DFT results

CsEuI<sub>2</sub>Br in #127
functional: r2SCAN+rVV10
unit-cell volume: 462.1 Å³
number of atoms in the cell: 10